{"compound": "dolomite (MgCaC2O6)", "system": "+1.6% [11-20] uniaxial strain, lateral dimensions fixed", "method": "r²SCAN", "lowest optical phonon frequency at Γ (imaginary shown as negative) [cm-1]": 151.2, "average high-frequency dielectric constant": 2.646, "orientationally averaged refractive index in the long-wavelength limit": 1.627, "experimental value": "unstrained MgCaC2O6 (dolomite, R-3): refractive index 1.62 (at 589 nm, mean of principal indices)"}
{"compound": "monoclinic ScIn2YN4", "space_group": "Pm, no. 6", "system": "fixed YIn2GaN4 cell", "method": "PET-OMAD-S (machine-learned potential)", "lowest optical phonon frequency at Γ (imaginary shown as negative) [cm-1]": 77.09}
{"compound": "Cs3LiPd2H4", "space_group": "Amm2", "method": "PBEsol", "lowest optical phonon frequency at Γ (imaginary shown as negative) [cm-1]": -222.6}
{"compound": "tetragonal In2MgGeN4", "space_group": "I-42m, no. 121", "method": "HSE12", "lowest optical phonon frequency at Γ (imaginary shown as negative) [cm-1]": 148.7}
{"compound": "Sr2CdO3", "space_group": "Imm2", "system": "+0.8% biaxial strain in the (001) plane", "method": "HSE06", "lowest optical phonon frequency at Γ (imaginary shown as negative) [cm-1]": -51.09}
{"compound": "rhombohedral Ga2Tl2Se3Te", "space_group": "R3m, no. 160", "method": "LDA", "lowest optical phonon frequency at Γ (imaginary shown as negative) [cm-1]": 18.32}
{"compound": "Fe2C", "space_group": "I4/mcm", "method": "r²SCAN", "lowest optical phonon frequency at Γ (imaginary shown as negative) [cm-1]": 154.2}
{"compound": "cubic Cu3AsSe4", "space_group": "P-43m, no. 215", "system": "at 1 GPa", "method": "PBEsol", "lowest optical phonon frequency at Γ (imaginary shown as negative) [cm-1]": 57.48}
{"compound": "orthorhombic Sn3Rh3Zr3Li2Na", "space_group": "Imm2, no. 44", "system": "at 12 GPa", "method": "PBEsol", "lowest optical phonon frequency at Γ (imaginary shown as negative) [cm-1]": 108.7}
{"compound": "rhombohedral Zn4BeS3Te2", "space_group": "R3m, no. 160", "system": "(10-10) in-plane biaxial strain of +2%", "method": "r²SCAN", "lowest optical phonon frequency at Γ (imaginary shown as negative) [cm-1]": 36.17}